First-principles data

[PET-MAD-S 1.6 (machine-learned potential)] ZrPtSi (P63mc): lowest optical phonon at the zone centre (negative if imaginary) = 100.7 cm⁻¹
[r2SCAN] monoclinic Ni5RuTi6 (C2/m): mean Bader charge (Ti) = 1.30 e, mean Bader charge (Ni) = -1.24 e, mean Bader charge (Ru) = -1.63 e
[r2SCAN] tetragonal CFe6Ta2 (100) surface (I4/mmm): surface energy = 2.41 J/m2
[r2SCAN] GdB2C2 (P4/mbm): quadrupole coupling size (B) = 1.48 MHz, highest NQR line (B) = 0.747 MHz, field gradient Vzz (C) = 1.96 ×10²¹ V/m², field gradient's asymmetry (C) = 0.16